{"formula": "LaAg5F8", "sg": "I-4m2", "case": "holes", "xc": "r2SCAN+SOC", "remark": "The undoped crystal's own electrons and holes change the coefficient by 10 μV/K or more up to 10¹⁹ per cm³ at 900 K, and the second set's often at heavier doping and lower temperature too. Those values hang on the gap, and on giving electrons and holes the same relaxation time. r2SCAN usually makes a gap too narrow. HSE06 gives these bands a gap of 2.62 eV; The holes are so heavy that they may hop rather than move in bands, which the calculation assumes", "highest power factor over relaxation time (300 K) [×10¹⁰ W/(m K² s)]": 9.0, "highest power factor over relaxation time (600 K) [×10¹⁰ W/(m K² s)]": 8.1, "highest power factor over relaxation time (900 K) [×10¹⁰ W/(m K² s)]": 7.5}
{"formula": "tetragonal NbRb2OF5", "sg": "I4mm", "xc": "DFT-r2SCAN", "mean electron effective mass [m_e]": 19.00}
{"formula": "marcasite-type RuP2", "sg": "Pnnm", "case": "at 600 K", "xc": "DFT-r2SCAN", "lattice thermal conductivity [W/(m K)]": 19, "isotopically pure lattice thermal conductivity [W/(m K)]": 20, "lattice thermal conductivity in 100 nm grains [W/(m K)]": 13, "lattice thermal diffusivity [mm²/s]": 7.1, "isochoric heat capacity [MJ/(m³ K)]": 2.70, "heat capacity weighted anharmonic linewidth percent of frequency": 0.84}
{"formula": "monoclinic SnCdCu2Te3Se", "sg": "Cm", "xc": "DFT-HSE06", "theoretical band gap [eV]": 0.65}
{"formula": "Ti3TaN4", "sg": "R-3m", "xc": "DFT-r2SCAN", "volume [Å³/atom]": 9.8}
{"formula": "triclinic copper(II) tungstate", "case": "at the r²SCAN equilibrium geometry", "xc": "DFT-HSE06", "theoretical band gap [eV]": 3.56, "lab value": "band gap = 2.25 eV"}
{"formula": "orthorhombic PdPtTi", "sg": "Pnma", "case": "neutral Pd vacancy, 24-atom cell, chemical potentials of the pure elements", "xc": "DFT-HSE06", "remark": "doubtful: it includes the strain energy of another functional's geometry", "formation energy [eV]": 2.00}
{"formula": "tetragonal Na2K2TeS", "sg": "P4mm", "xc": "r2SCAN+rVV10", "field gradient Vzz (Na) [×10²¹ V/m²]": 0.43, "field gradient's asymmetry (Na)": 0.88, "quadrupole coupling size (Na) [MHz]": 1.09, "highest NQR line (Na) [MHz]": 0.612, "field gradient Vzz (Te) [×10²¹ V/m²]": 8.73, "field gradient's asymmetry (Te)": 0.00}
{"formula": "Hf6N5", "sg": "C2/m", "case": "(10-1) surface, ending in Hf6N5 over Hf6N5", "xc": "DFT-r2SCAN", "outer atoms move out from slab middle (Hf) [Å]": -0.10, "outer atoms move out from slab middle (N) [Å]": 0.08}
{"formula": "Ni3Pt4Si", "sg": "I4/mmm", "xc": "DFT-r2SCAN", "unscreened plasma energy of free electrons [eV]": 5.06, "lowest plasmon [eV]": 16.19, "plasmonic quality −ε1/ε2 at 633 nm": 0.28, "sunlight absorbed by an opaque piece [%]": 34, "daylight through a 10 nm film [%]": 20, "width of hyperbolic range [eV]": 0.00}
{"formula": "S_Si substitutional defect at the Si(001)/C49-TiSi2(010) interface", "case": "1.69 x 10^14 cm^-2", "xc": "DFT-r2SCAN", "remark": "a nearly equal site gives another shift; an idealized interface; this method failed its lab check", "electron barrier [eV]": 0.36, "hole barrier [eV]": 0.42}
{"formula": "a-Ge17As7Se76", "xc": "r2SCAN+rVV10", "remark": "a learned potential made the glass", "density [g/cm³]": 4.191, "Young's modulus [GPa]": 11.645, "mean coordination": 2.414, "mean bond length [Å]": 2.382, "formation energy [eV/atom]": -0.095}
{"formula": "rhombohedral Al4Mg3", "sg": "R-3m", "xc": "DFT-r2SCAN", "colour CIELAB (L*)": 94, "colour CIELAB (a*)": 0.00, "colour CIELAB (b*)": -1, "colour CIELAB (C*)": 1}
{"formula": "orthorhombic SnGa5", "sg": "Immm", "case": "Sn-119 Moessbauer spectrometry", "xc": "DFT-r2SCAN", "isomer shift against CaSnO3 or SnO2 (Sn) [mm/s]": 2.57, "quadrupole splitting (Sn) [mm/s]": 1.04, "field gradient Vzz (Sn) [×10²¹ V/m²]": -11.4, "field gradient's asymmetry (Sn)": 0.80}
{"formula": "tetragonal Pd4YCaSi2P2", "sg": "P4mm", "case": "[110] axis strained by +3%, remaining dimensions unchanged", "xc": "DFT-r2SCAN", "density of states within about 0.2 eV of the Fermi level [states/eV per atom]": 0.398, "energy relative to the unstrained cell [meV/atom]": 7.389, "uniaxial stress, positive in tension [GPa]": 4.517}
{"formula": "Ca2ScSbO6", "sg": "P21/c", "case": "electrons", "xc": "r2SCAN+SOC", "highest power factor over relaxation time (300 K) [×10¹⁰ W/(m K² s)]": 9.2, "highest power factor over relaxation time (600 K) [×10¹⁰ W/(m K² s)]": 28, "highest power factor over relaxation time (900 K) [×10¹⁰ W/(m K² s)]": 47}